Calculated properties

Within r²SCAN with HSE06 band edges, an In-on-Zn antisite defect in spinel ZnIn$_2$O$_4$ (at the chemical potential limit most favorable to the defect) (remark: further charges may be stable; Its formation energy is below zero at every Fermi level, so either the crystal takes up this defect in bulk, or a competing phase that would limit it isn't listed) is found to have a defect formation enthalpy with the Fermi energy at midgap of -1.57 eV.

Within r²SCAN with HSE06 band edges, Li in an interstitial position in xenotime ErPO$_4$ (at the chemical potential limit most favorable to the defect) (remark: further charges may be stable) is found to have a defect formation enthalpy with the Fermi energy at midgap of 0.89 eV.

Within r²SCAN with HSE06 band edges, a Mg-on-Sc substitution in Sc$_2$Se$_3$ (space group Fddd) (16g position, fractional coordinates 0.12, 0.12, 0.38, growth environment where the defect forms most readily) is found to have a defect formation enthalpy with the Fermi energy at midgap of 0.19 eV.

A F-on-Se substitution in SrLaAgSe$_2$S (space group Cmcm) (at the chemical potential limit most favorable to the defect) was studied in r²SCAN+rVV10 with HSE06 band edges (remark: further charges may be stable), where its defect formation enthalpy with the Fermi energy at midgap equals 1.77 eV.

Within r²SCAN with HSE06 band edges, B vacancy in MgB12C2 (space group Imma) (site 8h at 0 0.09 0.68, in the growth that favours it most) is found to have a defect formation enthalpy with the Fermi energy at midgap of 4.12 eV.

A Na-on-Ga substitution in wurtzite GaN (space group P6$_3$mc) (at the chemical potential limit most favorable to the defect) was studied in r²SCAN with HSE06 band edges (remark: further charges may be stable), where its defect formation enthalpy with the Fermi energy at midgap equals 4.26 eV.

K on Ba's site in BaCu4S3 (space group Cmcm) (in the growth that favours it most) was studied in r²SCAN with HSE06 band edges (remark: The perfect crystal gains by a distortion that a defect or a carrier set off in another calculation, so it is probably unstable at 0 K, and these numbers are for the undistorted form), where its defect formation enthalpy with the Fermi energy at midgap equals -0.07 eV.

Sr on Ag's site in AgCu2SbS4 (space group I-42m) (in the growth that favours it most) was studied in r²SCAN with HSE06 band edges, where its defect formation enthalpy with the Fermi energy at midgap equals 1.46 eV.

Within r²SCAN with HSE06 band edges, a N vacancy defect in Mg$_2$GaPN$_4$ (space group Pmn2$_1$) (4b site (0.22, 0.81, 0.09), under growth conditions most favorable to the defect) (remark: further charges may be stable) is found to have a defect formation enthalpy with the Fermi energy at midgap of 2.17 eV.

A Li-on-Zn substitution in BaZn$_2$(AsO$_4$)$_2$ (space group P2$_1$/c) (crystallographic site 4e at (0.43, 0.08, 0.72), synthesis conditions most favoring the defect) was studied in r²SCAN with HSE06 band edges (remark: further charges may be stable), where its defect formation enthalpy with the Fermi energy at midgap equals 0.80 eV.

A P-on-Si substitution in Ba$_2$AgSi$_3$ (space group Fddd) (16f position, fractional coordinates 0.12, 0.47, 0.12, synthesis conditions most favouring the defect) was studied in r²SCAN with HSE06 band edges, where its defect formation enthalpy with the Fermi energy at midgap equals 0.37 eV.

Within r²SCAN with HSE06 band edges, Br on S's site in K2ZnSb(SH)S3 (space group P-1) (site 2i at 0.01 0.8 0.29, in equilibrium with the phases into which the crystal would decompose) is found to have a defect formation enthalpy with the Fermi energy at midgap of 1.69 eV.